compound & symmetry & functional & energy above the convex hull [meV atom⁻¹] & cohesive energy [eV/atom] & density of states at the Fermi energy [per eV per atom] & bare linear specific-heat coefficient γb [mJ/(mol K²)] & density [g/cm³] & formation energy with SOC [eV/atom] \\
\hline
triclinic Hf2Sc5Zr5 & P-1, triclinic & r²SCAN & 58 & 5.07 & 1.14 & 32.3 & 6.09 & 0.039 \\